Crystal, Symmetry, Method, Remark, Result
Tl2O6BrCl, R3m, MACE-MPA-0 (machine-learned potential), doubtful: it relaxed to a cell whose proportions differ from the given one's by over 8%, unit cell volume (hexagonal axes) 601.2 Å³; number of formula units Z 3
ZnCu2Sr2O2S2, "I4/mmm, tetragonal", HSEsol, -, conventional cell volume 275.0 Å³; number of atoms in the cell 18
CdLu3N, Pm-3m, GGA-PBEsol, -, unit-cell volume 99.25 Å³; number of atoms in the cell 5; volume per atom 19.85 Å³
Pb2Pt5Hf, "I4/mmm, tetragonal", HSE, -, unit cell volume 290.5 Å³; number of atoms in the cell 16
Ba4Pb3O10, I4/mmm, GGA-PBEsol, -, cell volume 557.6 Å³; number of atoms in the cell 34
Ti3WCo2, P4/mmm, r²SCAN, -, cell volume V (6 atoms) 85.50 Å³; volume per atom 14.25 Å³
TiNbGe2, "Cmmm, orthorhombic", PET-OMAD-S (machine-learned potential), -, volume of the unit cell 129.0 Å³; number of formula units Z 2; volume per atom 16.12 Å³
Bi2Ca2O7, "P-1, triclinic", r²SCAN, -, unit cell volume (Z = 2) 352.4 Å³; volume per atom 16.02 Å³
HfVMo2, P2/m, r²SCAN, -, unit cell volume (Z = 1) 65.06 Å³
Ti2CN4, "P-3m1, trigonal", r2SCAN+rVV10, -, unit cell volume 93.73 Å³; number of formula units Z 1
BiCe11O24, "P2/m, monoclinic", r²SCAN, -, conventional cell volume (Z = 2) 965.5 Å³
Ba3Sb2O8, "R-3m, rhombohedral", r²SCAN, -, conventional cell volume (hexagonal axes) 685.6 Å³; number of atoms in the cell 39; volume per atom 17.58 Å³